DFT results

r²SCAN predicts that Hf₂Pt₂CuZn [Ibam] has a hull distance of 55 meV atom⁻¹, a cohesive energy (E_coh) of 5.72 eV per atom, a N(E_F) of 0.41 per eV per atom, a Sommerfeld constant without mass enhancement of 5.88 mJ/(mol K²), a crystal density of 14.31 g/cm^3 and a formation energy per atom including spin-orbit coupling of -0.810 eV per atom.
r²SCAN gives Pd6TeSe [Amm2] a hull distance of 65 meV atom⁻¹, a cohesive energy (E_coh) of 3.86 eV per atom, a N(E_F) of 0.46 per eV per atom, a Sommerfeld constant without mass enhancement of 8.64 mJ/(mol K²), a crystal density of 10.62 g/cm^3 and a formation energy per atom including spin-orbit coupling of -0.182 eV per atom.
PBEsol+DMFT predicts that Co6NiGe2Si2 [P3m1] has a γ of 57.72 mJ/(mol K²).
PBEsol+DMFT predicts that a (001)-oriented film of VPt₃ (~9 Å thick ({0001} of the parent hexagonal lattice), outermost Pt replaced by Rh) has a γ of 15.804 mJ/(mol K²).